We ran r²SCAN on hexagonal Mn2Ge in No. 194 and found that its compliances at 0 K (S11 + S12) is 4.10 1/TPa, its compliances at 0 K (S13) is -0.40 1/TPa and its compliances at 0 K (S33) is 5.61 1/TPa.
When beta-GaS in No. 194 is calculated with r²SCAN+rVV10, the compliances at 0 K (S11 + S12) is 6.71 1/TPa, the compliances at 0 K (S13) is -2.33 1/TPa and the compliances at 0 K (S33) is 34.6 1/TPa.